DFT results

AlCr$_5$ (space group P4/mmm, #123) was studied in PBEsol (remark: doubtful), where its volume of the unit cell equals 71.41 Å³ and its number of formula units Z equals 1.

Within PET-OMAD-S (machine-learned potential), Al$_7$PAs$_2$Sb$_4$ (space group R3m, #160) is found to have a volume of the unit cell (hexagonal axes, 42 atoms) of 1089 Å³.

Hg$_3$Te$_2$Br$_2$ (space group I2$_1$3, #199) was studied in r²SCAN+D4, where its volume of the unit cell (28 atoms) equals 896.6 Å³.

Within r2SCAN, Ga$_{12}$O$_{17}$F (space group Cm, #8) is found to have a volume of the unit cell of 645.6 Å³ and a number of formula units Z of 2.

Within r2SCAN, RhCuF$_6$ (space group R$\bar{3}$, #148) is found to have a volume of the unit cell (hexagonal axes, 24 atoms) of 274.6 Å³ and a volume per atom of 11.44 Å³.

Mn$_2$NiO$_4$ (space group Fd$\bar{3}$m, #227) was studied in r2SCAN, where its volume of the unit cell equals 583.5 Å³ and its number of atoms in the cell equals 56.

Within PBEsol, PbGeO$_3$ (space group C2/m, #12) is found to have a volume of the unit cell of 275.5 Å³ and a number of formula units Z of 4.

Ti$_2$ZrBa$_3$O$_9$ (space group P4mm, #99) was studied in rigid-ion Morse (force field) (remark: doubtful), where its volume of the unit cell equals 203.0 Å³ and its number of formula units Z equals 1.

Within r²SCAN+U, Ge$_2$VO$_6$ (space group C2/c, #15) is found to have a volume of the unit cell (Z = 4) of 453.2 Å³.

Ir$_3$Ti$_5$ (space group P4/mmm, #123) was studied in HSE06, where its volume of the unit cell equals 120.3 Å³ and its number of formula units Z equals 1.

LaSbO$_4$ (space group I4$_1$/a, #88) was studied in MACE-MPA-0 (machine-learned potential), where its volume of the unit cell (24 atoms) equals 352.7 Å³.

Within PET-OMat-S (machine-learned potential), AlScN$_2$ (space group P3m1, #156) is found to have a volume of the unit cell of 201.4 Å³, a number of formula units Z of 4 and a volume per atom of 12.59 Å³.